K4Co3F12 (C2/m) by r²SCAN+U => Curie temperature 98 K, mean field temperature 236 K, Curie Weiss temperature -221 K, magnon bandwidth 59 meV, spin wave stiffness 30 meV Å², exchange stiffness 0.23 pJ/m
NaRh2O4 (Pnma) by r²SCAN => Curie temperature 72 K, mean field temperature 147 K, Curie Weiss temperature 147 K, magnon bandwidth 189 meV
YRu3Si2 (P6/mmm) by r²SCAN => Curie temperature 124 K, mean field temperature 165 K, Curie Weiss temperature 165 K, magnon bandwidth 435 meV
ZnNiVO4 (Imma) by r²SCAN+U => Curie temperature 26 K, mean field temperature 52 K, Curie Weiss temperature 44 K, magnon bandwidth 46 meV, spin wave stiffness 12 meV Å², exchange stiffness 0.20 pJ/m
NaV2Br8 (C2/m) by r²SCAN => Curie temperature 75 K, mean field temperature 112 K, Curie Weiss temperature 112 K, magnon bandwidth 69 meV
TiNb2Sn (P42/mmc) by r²SCAN => Curie temperature 144 K, mean field temperature 325 K, Curie Weiss temperature 325 K, magnon bandwidth 304 meV